DFT results

crystal & space group & case & functional & remark & midgap formation energy [eV] \\
\hline
GaCuTeSe & Cc & Mg-on-Cu substitution, optimal growth conditions for forming the defect & r2SCAN+rVV10 with HSE06 band edges & - & 0.87 \\
Pr2O2Te & I4/mmm & O vacancy, in the growth that favours it most & r2SCAN with HSE06 band edges & further charges may be stable & -0.28 \\